Computed values

wurtzite BP (P63mc); r²SCAN; ΔEf: -0.47 eV atom⁻¹; vs expt.: BP (cubic, F-43m): formation enthalpy -27.6 kcal/mol, or -0.598 eV/atom (298 K)